At the r2SCAN level, tetragonal Y2Ir5InSi2 [P4/mbm] shows an electronic DOS at the Fermi energy of 0.29 per eV per atom.